Simulation summary

Within r2SCAN + SOC, tetragonal Zn$_2$Rh$_4$FeZr (space group P4/mmm) is found to have a magnetocrystalline anisotropy coefficient of -0.47 MJ/m³, a MAE of -0.33 meV per magnetic atom and a spin contribution to the magnetization of 0.44 T.
orthorhombic MnHfB$_4$ (space group Cmmm) was studied in r2SCAN + SOC, where its magnetocrystalline anisotropy coefficient equals 0.11 MJ/m³ and its MAE equals 0.035 meV per magnetic atom.